DFT results

At the DFT (r2SCAN) level, MgB$_2$C$_2$ (Cmce) shows a M$_{tot}$ of 0.00 μB per formula unit.
At the DFT (r2SCAN) level, NaU$_2$Hf$_4$P$_7$ (P6$_3$/mmc) (remark: the magnetic order is undecided) shows a M$_{tot}$ of 0.00 μB per formula unit.
According to DFT (r2SCAN), Zn$_4$O(AsO$_4$)$_2$ (P2$_1$/c) has a M$_{tot}$ of 0.00 μB per formula unit.
According to DFT (r2SCAN), Cu$_2$B$_2$TeS$_3$ (C2) has a M$_{tot}$ of 0.00 μB per formula unit.
According to DFT (r2SCAN), BaZrSnO5 (R-3m) has a M$_{tot}$ of 0.00 μB per formula unit.
According to r²SCAN+rVV10, CsHBr$_2$ (Immm) has a M$_{tot}$ of 0.00 μB per formula unit.
At the DFT (r2SCAN) level, AcBiTe (I4/mmm) shows a M$_{tot}$ of 0.00 μB per formula unit.
At the r²SCAN+rVV10 level, Rb$_2$Te$_2$ (P$\bar{6}$2m) shows a M$_{tot}$ of 0.00 μB per formula unit.
At the r²SCAN+rVV10 level, La$_2$HfO$_4$ (Pbam) shows a M$_{tot}$ of 0.00 μB per formula unit.
According to r²SCAN+rVV10, Li$_3$Se$_4$ (C2) has a M$_{tot}$ of 0.00 μB per formula unit.
At the vdW-DF2 level, D022 VPt3 (I4/mmm) (remark: in its own antiferromagnetic order) shows a M$_{tot}$ of 0.00 μB per formula unit.
At the DFT (r2SCAN) level, TmPtCuSi$_2$ (P4/nmm) (remark: 4f moments left out) shows a M$_{tot}$ of 0.00 μB per formula unit.
According to GAM, FeCu$_2$Co$_2$Pt$_4$ (Cm) (remark: another spin order may be lower) has a M$_{tot}$ of 8.50 μB per formula unit.
According to PBEsol+SOC, Zn2VSe4 (I-4) (remark: another spin order may be lower) has a M$_{tot}$ of 1.00 μB per formula unit.
At the DFT (r2SCAN) level, Hf$_2$Nb$_3$AlGeSi$_2$ (Pnma) shows a M$_{tot}$ of 0.00 μB per formula unit.
According to r²SCAN+rVV10, Ni$_2$Ta$_6$C$_3$S$_6$ (C2/m) has a M$_{tot}$ of 0.00 μB per formula unit.
At the DFT (r2SCAN) level, Ca$_2$MnSeO$_6$ (I4/m) (remark: not the ground state) shows a M$_{tot}$ of 3.0 μB per formula unit.
At the r²SCAN+U level, Mg2Ni2AlRuO8 (Cmm2) shows a M$_{tot}$ of 0.00 μB per formula unit.
At the DFT (r2SCAN) level, Na5Cd3F12 (P-62m) shows a M$_{tot}$ of 1.0 μB per formula unit.
According to DFT (r2SCAN), Na$_2$(BF$_4$)(BH$_4$) (P$\bar{4}$2m) has a M$_{tot}$ of 0.00 μB per formula unit.
At the r²SCAN+rVV10 level, Sr-celsian (SrAl$_2$Si$_2$O$_8$) (C2/c) shows a M$_{tot}$ of 0.00 μB per formula unit.
According to hybrid DFT (HSE06), ScMnNi$_2$ (P4/mmm) has a M$_{tot}$ of 4.82 μB per formula unit.
According to DFT (r2SCAN), B2 RhAl (Pm-3m) has a M$_{tot}$ of 0.00 μB per formula unit.
According to hybrid DFT (HSE06), CoRhF6 (R-3) has a M$_{tot}$ of 4.0 μB per formula unit.